Simulation summary

Cu3Ni(OH)6Cl2 (R-3m) by HSE06 => electronic permittivity 3.27, refractive index 1.81, birefringence 0.021, reflectance below the gap 0.083, electronic polarisability 19.2 Å³ per formula unit
monoclinic Au2 Cs4 O1 (#12) by r2SCAN => energy above hull 38 meV/atom, cohesive energy 2.45 eV/atom, density 5.85 g/cm³, formation energy with spin-orbit coupling -0.643 eV/atom
tetragonal As1 Sc1 Ti1 (#129) by r2SCAN => log moment slope with log volume 2.85, hydrostatic bulk modulus 115 GPa
tetragonal Ba1 Pt1 Sn3 (#107) by PBEsol + SOC => superconducting temperature at other mu star (0.10) 0.00 K, superconducting temperature at other mu star (0.16) 0.00 K
NaYbSiO4 (Pnma), at 300 K by r2SCAN => frequency below which heat is carried in 100 nm grains (50%) 73 cm-1, frequency below which heat is carried in 100 nm grains (90%) 193 cm-1
tetragonal Ca1 Pd2 Y1 (#123) by r2SCAN => interband ε2 (3 eV) 5.4, interband ε2 (5 eV) 7.1
orthorhombic Cu2 Mg5 Sr1 (#71) by r2SCAN (remark: metallic, and in good metals electrons carry most of the heat) => bulk over shear modulus 1.98, longitudinal sound speed 4.74 km/s, transverse sound speed 2.60 km/s, mean sound speed 2.90 km/s, Debye temperature 305 K, minimum lattice thermal conductivity 0.69 W/(m K)
trigonal Au1 Bi1 Br1 K1 (#164) by HSE06 with spin-orbit coupling => band gap by HSE06 with spin-orbit coupling 0.92 eV, topological band gap by HSE06 0.92 eV
triclinic O12 P3 V2 (#2) by r2SCAN+U => gap slope with pressure 17.5 meV/GPa, theoretical gap slope with log volume -1.07 eV, theoretical least direct gap slope with log volume -0.52 eV, log moment slope with log volume 0.48, hydrostatic bulk modulus 61.0 GPa
tetragonal Ge2 In1 O8 Ta1 (#119) by HSE06 => theoretical least direct gap 5.36 eV, theoretical band gap with spin-orbit coupling 5.25 eV, theoretical least direct gap with spin-orbit coupling 5.36 eV
triclinic Ca1 F12 V2 (#2) by r2SCAN+rVV10 => volume 13.2 Å³ per atom
hexagonal Ag1 K1 Se1 (#194) by r2SCAN+rVV10 => electron density of states mass 0.13 m_e, effective density of conduction states at 300 K 1.1e+18 per cm³, distance to the next conduction band 0.87 eV, hole mass 0.41 m_e, hole density of states mass 1.1 m_e, effective density of valence states at 300 K 2.7e+19 per cm³
Ni2Pt3 (P-1) by HSE06 => theoretical band gap 0.00 eV
monoclinic Co5 Pt2(111) surface (#12) by r2SCAN => surface energy 2.08 J/m²
TiNi5Al2 (I4/mmm) by r2SCAN => field gradient Vzz (Ti) -0.09 ×10²¹ V/m², field gradient's asymmetry (Ti) 0.00, quadrupole coupling size (Ti) 0.567 MHz, highest NQR line (Ti) 0.122 MHz, field gradient Vzz (Al) -0.64 ×10²¹ V/m², field gradient's asymmetry (Al) 0.00
rhombohedral Ca2 In1 Rh3 (#166) by G0W0@r2SCAN => lifetime of electrons at 2 eV by G0W0 5.6 fs, inelastic mean free path of electrons at 2 eV by G0W0 3.12 nm, inelastic mean free path of electrons at 5 eV by G0W0 0.8 nm, lifetime of holes at 2 eV by G0W0 2.5 fs, inelastic mean free path of holes at 2 eV by G0W0 0.6 nm
orthorhombic Cu6 Ni1 Pt5 (#71) by r2SCAN => theoretical band gap 0.00 eV
Mg2Ir2B (Immm) by r2SCAN => volume 14.4 Å³ per atom
monoclinic Au2 Ca3 Ga4(20-1) surface (#12), Au termination above Ca by r2SCAN => work function 3.69 eV
monoclinic Ga1 In2 N3 (#9) by HSE06 => median energy of the optical transitions 6.532 eV
ZrTiTe4 (C2/m), +1.2% uniaxial strain along [100] by HSE06+D3(BJ) => theoretical band gap 0.00 eV
monoclinic Ag1 Au2 Pd6 (#12) by r2SCAN => colour CIELAB (L*) 83, colour CIELAB (a*) 0.00, colour CIELAB (b*) 5, colour CIELAB (C*) 5
monoclinic Hg3 O2 Tl4 (#12) by r2SCAN+rVV10 => field gradient Vzz (O) 2.43 ×10²¹ V/m², field gradient's asymmetry (O) 0.51, quadrupole coupling size (O) 1.50 MHz, highest NQR line (O) 0.431 MHz
MnCuZnGa (F-43m) by r2SCAN => electrons per atom (filled shells, Ga 4s) 1.4, band centre from the Fermi level (filled shells, Ga 4s) -7.51 eV, electrons per atom (filled shells, Ga 4p) 3.2, band centre from the Fermi level (filled shells, Ga 4p) -3.88 eV
rhombohedral Mo1 O6 Te1 (#148), positive charge carriers (holes) by HSE06 + SOC => Seebeck coefficient at 900 K (doping 1e+18 per cm³) 855 μV/K, Seebeck coefficient at 900 K (doping 1e+19 per cm³) 657 μV/K, Seebeck coefficient at 900 K (doping 1e+20 per cm³) 459 μV/K, Seebeck coefficient at 900 K (doping 1e+21 per cm³) 262 μV/K
orthorhombic Al4 Au4 La3 (#71) by r2SCAN => width of hyperbolic range 0.00 eV, mean interband ε2 from 800 to 2500 nm 33
orthorhombic Au1 Fe1 Ni1 Pd3 (#51), (2+2) SL by EAM (force field) => shear modulus (Hill average) 48.91 GPa, Young's modulus (Hill average) 134.2 GPa, Poisson's ratio (Hill average) 0.372, longitudinal speed of sound in a polycrystal 4.406 km/s, transverse speed of sound in a polycrystal 1.987 km/s, elastic Debye temperature 276.2 K
Ca3Zn3Te2O12 (Ia-3d), Li on Zn's site by r2SCAN with HSE06 band edges (remark: further charges may be stable) => emission width at 300 K (electron capture at charge 0) 0.68 eV
monoclinic H2 Mn1 Se2 (#12) by r2SCAN+rVV10 => plasma frequency 0.53 eV, rms Fermi velocity 1.54 ×10⁵ m/s, resistivity times mean free path 301 ×10⁻¹⁶ Ω m², lowest plasma frequency 0.06 eV, highest plasma frequency 0.65 eV, resistivity times mean free path along best axis 200 ×10⁻¹⁶ Ω m²
rhombohedral Cu3 Ga1 Y4 (#166) by r2SCAN => field gradient Vzz (Ga) -1.23 ×10²¹ V/m², field gradient's asymmetry (Ga) 0.00, quadrupole coupling size (Ga) 5.08 MHz, highest NQR line (Ga) 2.54 MHz
cubic Ga3 La1 Ru1 (#221) by r2SCAN => mean Bader basin volume (La) 20.6 Å³, mean Bader basin volume (Ru) 20.4 Å³, mean Bader basin volume (Ga) 18.0 Å³
I4/mmm MoSi2(110) on Pm-3m KMgH3(110) by r2SCAN+rVV10 => shortest distance across 1.80 Å, interface dipole 0.39 eV